Within DFT (r2SCAN), MgInRhO₄ (space group P4₁22, No. 91) is found to have a number of 5s electrons per indium atom in filled states of 0.6, an occupied In 5s band center relative to the valence band maximum of -6.25 eV, a number of 5p electrons per indium atom in filled states of 0.7, an occupied In 5p band center relative to the valence band maximum of -4.86 eV, a number of 4d electrons per rhodium atom in filled states of 7.3 and an occupied Rh 4d band center relative to the valence band maximum of -2.22 eV.